When SbPO4 (space group P21/m) is calculated with PBEsol, harmonic, at constant volume, the PBEsol harmonic phonon heat capacity C_V at 298 K is 103.2 J/(mol K).
When Ni2Pt3 (space group No. 83) is calculated with PBEsol, harmonic, at constant volume, the PBEsol harmonic phonon heat capacity C_V at 298 K is 118.5 J/(mol K).
When Mn2Fe3Al4 (space group P-3m1) is calculated with PBEsol, harmonic, at constant volume (remark: relaxed again to a volume 9% smaller than its try's), the PBEsol harmonic phonon heat capacity C_V at 298 K is 196.2 J/(mol K).
We ran PBEsol, harmonic, at constant volume on Tb11CdAuGe8Si3O42 (space group No. 164) (element: Ge) and found that its PBEsol harmonic phonon heat capacity C_V at 298 K is 1228 J/(mol K).